Simulation summary

Calculations on NiGeWO6 (P42nm) with r2SCAN+U yield a volume of the conventional unit cell (Z = 2) of 184.9 Å³ and a volume per atom of 10.27 Å³.